Calculated properties

AgCoHf4 (space group No. 123)
functional: LDA
net moment per formula unit: 0.00 μB

CoO2H (space group No. 62)
functional: r²SCAN+U
net moment per formula unit: 0.00 μB

Li2Mg (space group C2/m)
functional: r²SCAN+rVV10
net moment per formula unit: 0.00 μB

VNiSb (space group F-43m)
functional: r²SCAN+rVV10
net moment per formula unit: 2.00 μB

Al2CrTe4 (space group P-3m1)
functional: r²SCAN+U+rVV10
remark: the magnetic order is undecided
net moment per formula unit: 0.00 μB

Cu2AgK2SeS2 (space group No. 63)
functional: r²SCAN+rVV10
net moment per formula unit: 0.00 μB

CuBiTe2 (space group No. 62)
functional: r²SCAN+D4
net moment per formula unit: 0.00 μB

AlCuYb (space group No. 189)
functional: r²SCAN
net moment per formula unit: 0.00 μB

AcB6 (space group No. 221)
functional: r²SCAN
net moment per formula unit: 0.00 μB

H-LaBO3 (space group No. 11)
functional: r²SCAN
net moment per formula unit: 0.00 μB

bismite (Bi2O3)
functional: GGA-PBEsol
net moment per formula unit: 0.00 μB

MgCrPBr (space group Pmm2)
functional: HSE
remark: another spin order may be lower
net moment per formula unit: 4.0 μB

LiGdO2 (space group No. 166)
functional: GGA-PBEsol
remark: other calculations of this phase find no net moment
net moment per formula unit: 7.0 μB

Co2CaAs2 (space group No. 129)
functional: LDA
net moment per formula unit: 0.45 μB

Al9CuHf2 (space group No. 123)
functional: r²SCAN
net moment per formula unit: 0.00 μB

AlZr8 (space group No. 139)
functional: r²SCAN
net moment per formula unit: 0.00 μB

NpCu2NaCl8 (space group No. 2)
functional: r²SCAN+rVV10
net moment per formula unit: 2.00 μB

BiAcI (space group No. 63)
functional: vdW-DF3-opt2
net moment per formula unit: 0.00 μB

CuPd3La4 (space group No. 25)
functional: r²SCAN
net moment per formula unit: 0.00 μB

InZn6Ti5 (space group No. 71)
functional: r²SCAN
net moment per formula unit: 0.00 μB

BiGaTeO6 (space group P312)
functional: r²SCAN
net moment per formula unit: 0.00 μB

FeMo (space group No. 67)
functional: r²SCAN
remark: another spin order may be lower
net moment per formula unit: 2.52 μB

AgK2TeI (space group No. 166)
functional: r²SCAN+rVV10
net moment per formula unit: 0.00 μB

Cu2CaS2 (space group No. 164)
functional: r²SCANh
net moment per formula unit: 0.00 μB

Sc2SbO (space group No. 59)
functional: r²SCAN
net moment per formula unit: 0.00 μB

MnErO3 (space group No. 62)
functional: HSE
net moment per formula unit: 7.0 μB

Co6YLuB4 (space group No. 191)
functional: r²SCAN
net moment per formula unit: 0.55 μB

Gd5Zn2As3O5 (space group P3m1)
functional: LAK
remark: the magnetic order is undecided
net moment per formula unit: 7.00 μB

Nb3TiC4 (space group No. 65)
functional: r²SCAN
net moment per formula unit: 0.00 μB

Ni2Co3Gd (space group No. 65)
functional: PBEsol+U
remark: not the ground state
net moment per formula unit: 11.85 μB

Sr2ZrF8 (space group I-42m)
functional: r²SCAN
net moment per formula unit: 0.00 μB

FeCu2Cl4 (space group No. 121)
functional: HSE
net moment per formula unit: 0.00 μB